DFT (r2SCAN) predicts that rock-salt lithium chloride (Fm-3m) has a magnetic moment of 0.00 μB/formula unit.